wurtzite AlN [P63mc], Ga on Al's site next to Y on Al's site; r2SCAN; relative energy of the most stable configuration found at 4.37 Å separation (q = 0, closest pair set to zero) -0.02 eV
monoclinic ZrO2 [P21/c], Sr_Zr-Ga_Zr complex; r2SCAN; relative energy of the most stable configuration found at 4.56 Å separation (q = -3, closest pair set to zero) 0.38 eV
monoclinic Ga2O3, Sn_Ga-S_O complex; r2SCAN; relative energy of the most stable configuration found at 3.53 Å separation (q = +1, closest pair set to zero) -0.28 eV; relative energy of the most stable configuration found at 3.65 Å separation (q = +1, closest pair set to zero) -0.28 eV; relative energy of the most stable configuration found at 4.4 Å separation (q = +1, closest pair set to zero) -0.08 eV
4H-SiC [P63mc], B on C's site next to N on C's site; r2SCAN; relative energy of the most stable configuration found at 4.35 Å separation (q = 0, closest pair set to zero) 0.18 eV; relative energy of the most stable configuration found at 4.36 Å separation (q = 0, closest pair set to zero) 0.18 eV